crystal & space group & case & theory & remark & γ_surf [J/m2] \\
\hline
lutetium(III) hydride(10-10) & #165 & H-terminated, with LuH2 beneath & DFT-r2SCAN & - & 1.20 \\
La5Si3(001) & #140 & terminated by a half layer of Si, with 2 La beneath & DFT-r2SCAN & - & 0.75 \\
TaVSi & Pnma & (001) surface, 11.8 Å film & r2SCAN+SOC & doubtful: it includes the strain energy of another functional's geometry & 3.01 \\
PaNdC2(100) & #10 & - & DFT-r2SCAN & - & 1.23 \\